We ran r²SCAN on the (001) surface of tetragonal YScAl2 (#123) (Al-terminated, with Sc beneath and, on the other side, Y-terminated, with Al beneath) and found that its mean surface energy is 1.42 J/m² and its mean tensile surface stress averaged over directions is 1.2 N/m.